DFT results

1. Ir1 O6 Rb1 Ta1 in #91: r2SCAN meta-GGA unit-cell volume 548.3 Å³, number of atoms in the cell 36, volume per atom 15.23 Å³
2. Ba3Al4O9 in R-3m: r2SCAN meta-GGA unit-cell volume (hexagonal axes) 567.8 Å³, number of atoms in the cell 48
3. Ba1 Cu2 P2 in #139: DFT (PBEsol) unit-cell volume 184.3 Å³, number of formula units Z 2
4. Al2 Ca1 Gd2 Li4 N6 in #12: r2SCAN meta-GGA unit-cell volume 352.2 Å³, number of formula units Z 2
5. Ag1 Al1 in #123: r2SCAN meta-GGA unit-cell volume 32.95 Å³, number of atoms in the cell 2
6. Bi3 Co1 Cu1 in #186: vdW-DF-C09 unit-cell volume (Z = 2) 227.4 Å³, volume per atom 22.74 Å³
7. Al3 In2 P2 Sb3 in #160: mBEEF unit-cell volume (hexagonal axes) 833.1 Å³, number of formula units Z 3
8. Ir2 K1 Sb2 in #139: r2SCAN meta-GGA unit-cell volume (10 atoms) 253.6 Å³
9. Ca2 Gd1 O6 Ru1 in #14: r2SCAN meta-GGA unit-cell volume 258.6 Å³, number of atoms in the cell 20, volume per atom 12.93 Å³
10. CaAuCd3 in I4mm: SOGGA unit-cell volume 230.4 Å³, number of atoms in the cell 10
11. Be1 Na2 Se4 Si1 in #82: DFT (PBEsol) unit-cell volume (16 atoms) 368.5 Å³
12. C3 Ti2 V1 in #164: DFT (PBEsol) unit-cell volume 56.80 Å³, number of formula units Z 1
13. PbSiGe2 in P-4m2: PET-MAD-S 1.6 (machine-learned potential) unit-cell volume 105.1 Å³, number of atoms in the cell 4
14. Hf1 O4 Ti1 in #59: DFT (PBEsol) unit-cell volume 122.9 Å³, number of atoms in the cell 12
15. Ba2 La1 S6 Ta1 in #148: MACE-MPA-0+D3(BJ) (machine-learned potential) unit-cell volume (hexagonal axes, 30 atoms) 801.8 Å³
16. N10 Si2 Ta7 in #194: r2SCAN meta-GGA unit-cell volume 409.3 Å³, number of atoms in the cell 38